DFT results

crystal, symmetry, system, method, "band gap of the bands used, in HSE06 with spin-orbit coupling, negative for an overlap [eV]"
Ba2YNbO6, Fm-3m, "temperature: 600, bands: hse06, doping: 21", r²SCAN's bands fitted to HSE06's (with spin-orbit coupling), 4.48
rhombohedral CsK₂Ag₃As₂, R3̄m, "temperature: 600, bands: hse06, doping: 20", r²SCAN's bands fitted to HSE06's (with spin-orbit coupling), 1.47